Computed values

formula & space group & functional & result \\
\hline
LiInW2O8 & C2/c & r²SCAN & rms displacement of Li along the a axis at 298 K 0.129 Å; square root of the b-axis mean-square displacement of Li at 298 K 0.174 Å; rms thermal displacement of Li atoms parallel to c at 298 K 0.120 Å; rms displacement of In along the a axis at 298 K 0.067 Å; square root of the b-axis mean-square displacement of In at 298 K 0.079 Å; rms thermal displacement of In atoms parallel to c at 298 K 0.077 Å \\
PtSe2O5 & No. 15 & r2SCAN+rVV10 & rms displacement of O along the a axis at 298 K 0.110 Å; square root of the b-axis mean-square displacement of O at 298 K 0.119 Å; rms thermal displacement of O atoms parallel to c at 298 K 0.130 Å \\
CH5FO4PSc & No. 19 & r2SCAN+rVV10 & rms displacement of Sc along the a axis at 298 K 0.081 Å; square root of the b-axis mean-square displacement of Sc at 298 K 0.090 Å; rms thermal displacement of Sc atoms parallel to c at 298 K 0.087 Å; rms displacement of H along the a axis at 298 K 0.236 Å; square root of the b-axis mean-square displacement of H at 298 K 0.198 Å; rms thermal displacement of H atoms parallel to c at 298 K 0.205 Å \\
MgFeAlO4 & No. 91 & r2SCAN+U & rms thermal displacement of Mg atoms parallel to c at 298 K 0.068 Å; root mean square atomic displacement (Mg, ⊥ c, 298 K) 0.067 Å; rms thermal displacement of Fe atoms parallel to c at 298 K 0.063 Å; root mean square atomic displacement (Fe, ⊥ c, 298 K) 0.062 Å; rms thermal displacement of Al atoms parallel to c at 298 K 0.060 Å; root mean square atomic displacement (Al, ⊥ c, 298 K) 0.060 Å \\
Ca2AlMoO6 & No. 14 & r2SCAN+U & rms displacement of Mo along the a axis at 298 K 0.052 Å; square root of the b-axis mean-square displacement of Mo at 298 K 0.052 Å; rms thermal displacement of Mo atoms parallel to c at 298 K 0.052 Å; rms displacement of O along the a axis at 298 K 0.076 Å; square root of the b-axis mean-square displacement of O at 298 K 0.076 Å; rms thermal displacement of O atoms parallel to c at 298 K 0.078 Å \\
monoclinic SiP2O7 & - & r²SCAN & rms displacement of O along the a axis at 298 K 0.080 Å; square root of the b-axis mean-square displacement of O at 298 K 0.082 Å; rms thermal displacement of O atoms parallel to c at 298 K 0.079 Å \\
Li2TaO3 & No. 70 & r²SCAN & rms displacement of O along the a axis at 298 K 0.077 Å; square root of the b-axis mean-square displacement of O at 298 K 0.081 Å; rms thermal displacement of O atoms parallel to c at 298 K 0.076 Å \\
3R-NbSe2 & - & r2SCAN+rVV10 & rms thermal displacement of Nb atoms parallel to c at 298 K 0.088 Å; root mean square atomic displacement (Nb, ⊥ c, 298 K) 0.071 Å; rms thermal displacement of Se atoms parallel to c at 298 K 0.083 Å; root mean square atomic displacement (Se, ⊥ c, 298 K) 0.084 Å \\
ZnAlPS & No. 160 & r²SCAN & rms thermal displacement of Zn atoms parallel to c at 298 K 0.093 Å; root mean square atomic displacement (Zn, ⊥ c, 298 K) 0.106 Å; rms thermal displacement of Al atoms parallel to c at 298 K 0.087 Å; root mean square atomic displacement (Al, ⊥ c, 298 K) 0.085 Å; rms thermal displacement of P atoms parallel to c at 298 K 0.085 Å; root mean square atomic displacement (P, ⊥ c, 298 K) 0.081 Å \\
TiGeTe6 & No. 12 & r2SCAN+rVV10 & rms displacement of Ti along the a axis at 298 K 0.106 Å; square root of the b-axis mean-square displacement of Ti at 298 K 0.090 Å; rms thermal displacement of Ti atoms parallel to c at 298 K 0.100 Å; rms displacement of Ge along the a axis at 298 K 0.130 Å; square root of the b-axis mean-square displacement of Ge at 298 K 0.105 Å; rms thermal displacement of Ge atoms parallel to c at 298 K 0.104 Å \\
InAl2P3 & No. 9 & r²SCAN & rms displacement of P along the a axis at 298 K 0.084 Å; square root of the b-axis mean-square displacement of P at 298 K 0.084 Å; rms thermal displacement of P atoms parallel to c at 298 K 0.085 Å \\
Hg2WO4 & No. 15 & r2SCAN+rVV10 & rms displacement of Hg along the a axis at 298 K 0.122 Å; square root of the b-axis mean-square displacement of Hg at 298 K 0.135 Å; rms thermal displacement of Hg atoms parallel to c at 298 K 0.135 Å; rms displacement of W along the a axis at 298 K 0.099 Å; square root of the b-axis mean-square displacement of W at 298 K 0.085 Å; rms thermal displacement of W atoms parallel to c at 298 K 0.089 Å \\
Ca6MnN5 & No. 193 & r²SCAN & rms thermal displacement of Ca atoms parallel to c at 298 K 0.087 Å; root mean square atomic displacement (Ca, ⊥ c, 298 K) 0.088 Å; rms thermal displacement of Mn atoms parallel to c at 298 K 0.076 Å; root mean square atomic displacement (Mn, ⊥ c, 298 K) 0.065 Å; rms thermal displacement of N atoms parallel to c at 298 K 0.106 Å; root mean square atomic displacement (N, ⊥ c, 298 K) 0.087 Å \\
Ag3Sb & No. 59 & r²SCAN & rms displacement of Ag along the a axis at 298 K 0.132 Å; square root of the b-axis mean-square displacement of Ag at 298 K 0.134 Å; rms thermal displacement of Ag atoms parallel to c at 298 K 0.137 Å; rms displacement of Sb along the a axis at 298 K 0.112 Å; square root of the b-axis mean-square displacement of Sb at 298 K 0.113 Å; rms thermal displacement of Sb atoms parallel to c at 298 K 0.109 Å \\
SrHfTeO6 & P-31c & r²SCAN & rms thermal displacement of Sr atoms parallel to c at 298 K 0.078 Å; root mean square atomic displacement (Sr, ⊥ c, 298 K) 0.097 Å; rms thermal displacement of Hf atoms parallel to c at 298 K 0.101 Å; root mean square atomic displacement (Hf, ⊥ c, 298 K) 0.065 Å; rms thermal displacement of Te atoms parallel to c at 298 K 0.076 Å; root mean square atomic displacement (Te, ⊥ c, 298 K) 0.063 Å \\
Mg2ScTaO6 & R3 & r²SCAN & rms thermal displacement of O atoms parallel to c at 298 K 0.074 Å; root mean square atomic displacement (O, ⊥ c, 298 K) 0.070 Å \\